Computed values

Calculations on the (110) surface of C12H8Cl2CoN4S2 (space group P-1) (ending in half a plane of H over H) with r2SCAN+rVV10 yield a specific surface energy of 0.13 J m-2.
Calculations on TlBiCd$_{2}$O$_{6}$ (space group #14) with r2SCAN yield a formation energy of -1.03 eV atom⁻¹.
With PBEsol+DMFT at 600 K with a fixed double counting, paramagnetic, we obtain for Ca$_{3}$Fe$_{4}$Sn$_{13}$ (space group #223) (double counting: fixed, bands: pbesol, kelvin: 600) a DMFT bandgap E$_{g}$ in the PM phase of 0.0 eV, a m*/m$_{DFT}$ from DMFT of 2.21, a Sommerfeld constant per formula unit calculated within DMFT of 121.0 mJ/(mol K²), a largest long-lived local moment along one axis in paramagnetic DMFT of 1.12 μB and a largest unscreened (instantaneous) local moment along one axis within DMFT of 1.98 μB.
With r2SCAN with HSE06 band edges, we obtain for Al vacancy in CdAl4As4Se (space group R3m) (site 3a at 0 0 0.59, in the growth that favours it most) (remark: further charges may be stable) a midgap formation energy of 2.30 eV.
Calculations on CuAgGe$_{2}$N$_{2}$O$_{2}$ (space group #6) with r2SCAN yield an average high-frequency dielectric constant of 5.076 and a long-wavelength refractive index n$_{∞}$ averaged over polarisation directions of 2.253.
With r2SCAN, we obtain for Ga$_{4}$GeO$_{7}$ (space group #31) a bulk modulus B$_{0}$ of 48 GPa.
Calculations on chromium dihydride (space group #139) with r2SCAN yield a one-dimensional rms displacement of Cr atoms at 298 K of 0.075 Å and a one-dimensional rms displacement of H atoms at 298 K of 0.138 Å.
With HSE06, we obtain for a vacant O site in Y$_{3}$TaO$_{7}$ (space group #63) (Wyckoff site 16h, x = 0.2, y = 0.38, z = 0.53) (remark: The perfect crystal gains by a distortion that a defect or a carrier set off in another calculation, so it is probably unstable at 0 K, and these numbers are for the undistorted form) a (2+/0) defect level above the top of the valence band of 3.95 eV, a (2+/0) defect level below the bottom of the conduction band of 1.17 eV, a (0/-) defect level above the top of the valence band of 4.12 eV, a (0/-) defect level below the bottom of the conduction band of 1.01 eV, a (-/2-) defect level above the top of the valence band of 4.22 eV and a (-/2-) defect level below the bottom of the conduction band of 0.90 eV.
With r2SCAN, we obtain for Ba$_{5}$Sr$_{2}$Mg (space group #26) an orbital-resolved DOS at E$_{F}$ for Ba 5d (eV⁻¹ per Ba atom) of 0.90 and an orbital-resolved DOS at E$_{F}$ for Sr 4d (eV⁻¹ per Sr atom) of 0.69.
With r2SCAN, we obtain for NiRh2Zn8 (space group Immm) a Ni 3d orbital occupancy per atom of 9.1, a DOS-weighted average of E − E$_{F}$ over occupied Ni 3d states of -1.83 eV, a Rh 4d orbital occupancy per atom of 8.9, a DOS-weighted average of E − E$_{F}$ over occupied Rh 4d states of -2.38 eV, a Zn 3d orbital occupancy per atom of 10 and a DOS-weighted average of E − E$_{F}$ over occupied Zn 3d states of -7.51 eV.
Calculations on Ag2Cu2TiTe4 (space group I-42m) with PBEsol yield a hole effective mass (harmonic mean over directions) of 0.514 m₀, a VRH shear modulus G of 20.41 GPa, a polycrystalline Young's modulus (Hill) of 54.39 GPa, a C$_{11}$ of 72.87 GPa and a C$_{12}$ of 39.76 GPa.
With r2SCAN, we obtain for a pair made of a N atom occupying an O lattice site and a H interstitial defect in cubic scandia (space group #206) (remark: N_O–H_i(+5) may not be converged) a metastable (5+/4+) defect level above the top of the valence band of 0.36 eV.
With r2SCAN+rVV10 with HSE06 band edges, we obtain for P-3m1 La2O3(01-11) on P-3m1 Ac2O3(01-11) a VBO (La$_{2}$O$_{3}$ − Ac$_{2}$O$_{3}$) of -0.17 eV and a CBO (La$_{2}$O$_{3}$ − Ac$_{2}$O$_{3}$) of 0.22 eV.
Calculations on calcite-type aluminum orthoborate (temperature: 300) with Boltzmann equation in PET-MAD, on a structure that the potential relaxed and DFT didn't yield an average phonon thermal conductivity at 300 K from Boltzmann transport with an ML potential of 40.58 W/m·K, a largest principal value of the lattice thermal conductivity tensor at 300 K (machine learning interatomic potential, phonon BTE) of 41.03 W/m·K, a lattice thermal conductivity along the least conductive direction at 300 K (BTE, machine-learned potential) of 39.70 W/m·K, a κ$_{L}$ anisotropy (max/min) at 300 K from the phonon BTE with an ML potential of 1.03, a direction-averaged LTC in the isotopically pure limit at 300 K (MLP-based phonon BTE) of 41.16 W/m·K and an average phonon broadening relative to mode frequency at 300 K from the BTE with a machine-learning force field of 0.59 %.
Calculations on BaSrMg$_{2}$Ag$_{2}$ (space group #65) with MVS yield a D(E) averaged from about 0.4 eV below to about 0.4 eV above E$_{F}$ of 0.666 states/eV per atom.
With r2SCAN+rVV10 shifted to the HSE06 gap, we obtain for C$_{7}$H$_{6}$FNO$_{4}$ (space group #15) a refractive index at 589 nm normal to the ab plane of 1.43, a real part of the refractive index for E ∥ a at 589 nm of 1.82 and an index of refraction along b at a wavelength of 589 nm of 1.85.